DFT results

C₄H₁₀N₈NiS₂ (C2/c, monoclinic) | r²SCAN+rVV10 | K0: 26 GPa
Mg₂N₃Nb (Cc, monoclinic) | hybrid DFT (HSE06) | formation enthalpy: -1.08 eV atom⁻¹
P4₂/mnm MoO₂(101)/Pmc2₁ AlGaN₂(100) [wurtzite (11-20)] | r²SCAN+rVV10 | shortest interatomic distance across the interface: 1.77 Å | interfacial dipole: -0.44 eV
LaZnAl3 (I-4m2) | DFT (r2SCAN) | electronic density of states at the Fermi level N(EF): 0.22 per eV per atom
CuZn₂ (P4/nmm, tetragonal), -3.6% (001) biaxial strain | DFT-PBEsol | lowest optical-branch frequency at the BZ center (negative for an imaginary mode): 72.02 cm-1
Y5Ir3 (P63/mcm) | DFT (r2SCAN) (remark: has imaginary modes) | min. phonon freq. (imag. as negative): -21 cm-1 | maximum phonon frequency: 234 cm-1
Ga₅Sn₂ (C2/m, monoclinic) | DFT (r2SCAN) | Re εr at 633 nm wavelength: -28 | ε2 at 633 nm: 35
Ga7P4As3 (Cm), neutral Ga vacancy (site 6 of 7), 42-atom cell, from the pure elements | DFT (LDA) (remark: doubtful: it includes the strain energy of another functional's geometry) | E_form: 4.17 eV